{"formula": "Sc₆Pd₅Si", "sg": "Cmmm, no. 65", "xc": "r2SCAN", "unscreened intraband plasma energy [eV]": 4.05, "minimum principal-axis bare plasma energy ħω_p,min [eV]": 3.77, "first (lowest) plasmon energy [eV]": 12.17, "plasmonic figure of merit −ε′/ε″ at 633 nm": 0.57, "opaque-surface solar absorptance α_sol [%]": 41, "visible light transmittance of a 10 nm film [%]": 54}
{"formula": "ZnO", "sg": "R3m, no. 160", "case": "holes", "xc": "HSE06 + SOC", "highest power factor normalised by the relaxation time at 300 K [×10¹⁰ W/(m K² s)]": 15, "highest power factor normalised by the relaxation time at 600 K [×10¹⁰ W/(m K² s)]": 39, "highest power factor normalised by the relaxation time at 900 K [×10¹⁰ W/(m K² s)]": 61}
{"formula": "pyrite-type ZnS₂", "case": "using the r²SCAN-relaxed structure", "xc": "HSE06 with spin-orbit coupling", "calculated minimum direct energy gap [eV]": 2.86}
{"formula": "KCr₃Se₃", "sg": "P6₃/m, no. 176", "xc": "r2SCAN", "vibrational free energy at 50 K [meV per atom]": 29, "vibrational free energy at 100 K [meV per atom]": 24, "vibrational free energy at 200 K [meV per atom]": 3, "vibrational free energy at 298 K [meV per atom]": -28, "vibrational free energy at 600 K [meV per atom]": -169, "vibrational free energy at 1000 K [meV per atom]": -414}